Simulation summary

Calculations on the (100) surface of LiBiTiO4 (space group P2/c) (against: CdTe) with r2SCAN+rVV10 yield a depth of the valence band maximum below the vacuum level in semilocal DFT of 4.92 eV and an E_vac − E_CBM (semilocal DFT) of 2.18 eV. With r2SCAN+rVV10, we obtain for the (1 0 0) surface of BaCuBr₃ (space group P2₁/c) a depth of the valence band maximum below the vacuum level in semilocal DFT of 5.25 eV and an E_vac − E_CBM (semilocal DFT) of 2.40 eV.